We ran r2SCAN+rVV10 on PtSe2Br2 in C2/m, No. 12 and found that its effective mass of electrons in the layer plane is 1.2 m0, its conduction-band density-of-states effective mass is 5.9 m0, its effective density of states for electrons at T = 300 K is 3.6e+20 cm⁻³, its energy separation to the next conduction band is 0.16 eV, its m_h* is 0.73 m0 and its in-plane effective mass of holes is 0.50 m0. We ran r2SCAN+U+rVV10 on the cobalt manganese oxide Co2MnO6 in Cmce, No. 64 and found that its effective mass of electrons in the layer plane is 1.8 m0, its conduction-band density-of-states effective mass is 4.0 m0, its effective density of states for electrons at T = 300 K is 2e+20 cm⁻³, its energy offset of the next same-spin conduction band is 0.00 eV, its energy offset to the CBM of the other spin channel is 0.22 eV and its m_h* is 1.9 m0. We ran r2SCAN+rVV10 on Li2H4TeO6 in C2/c, No. 15 and found that its effective mass of electrons in the layer plane is 0.58 m0, its conduction-band density-of-states effective mass is 0.55 m0, its effective density of states for electrons at T = 300 K is 1e+19 cm⁻³, its energy separation to the next conduction band is 1.31 eV, its m_h* is 6.1 m0 and its in-plane effective mass of holes is 5.4 m0. We ran r2SCAN+rVV10 on SnTeS4 in P2/m, No. 10 and found that its effective mass of electrons in the layer plane is 0.40 m0, its conduction-band density-of-states effective mass is 0.73 m0, its effective density of states for electrons at T = 300 K is 1.6e+19 cm⁻³, its energy separation to the next conduction band is 0.98 eV, its m_h* is 0.68 m0 and its in-plane effective mass of holes is 0.52 m0. When Ti2IBr3 in Pmn2_1, No. 31 is calculated with r2SCAN+U+rVV10, the effective mass of electrons in the layer plane is 3.2 m0, the conduction-band density-of-states effective mass is 3.7 m0, the effective density of states for electrons at T = 300 K is 1.8e+20 cm⁻³, the energy offset of the next same-spin conduction band is 0.00 eV, the m_h* is 11 m0 and the in-plane effective mass of holes is 7.8 m0. When CrRhCl6 in C2 is calculated with r2SCAN+U+rVV10, the effective mass of electrons in the layer plane is 5.5 m0, the conduction-band density-of-states effective mass is 5.8 m0, the effective density of states for electrons at T = 300 K is 3.5e+20 cm⁻³, the energy offset of the next same-spin conduction band is 0.03 eV, the energy offset to the CBM of the other spin channel is 0.04 eV and the m_h* is 3.4 m0.